Computed values

Mn2Si (space group Pnma) / DFT (r2SCAN) / site moments (Si): -0.15 μB
Sr2Pt3O9 (space group I23) / DFT (r2SCAN) / site moments (Pt): 0.25 μB